compound; symmetry; functional; result
YNi2Si2; I4/mmm; PBEsol; "unit cell volume 145.6 Å³; number of atoms in the cell 10"
IrMo8Nb4Rh3; Cm, no. 8; SevenNet-0 (machine-learned potential); "unit cell volume (32 atoms) 517.0 Å³; volume per atom 16.16 Å³"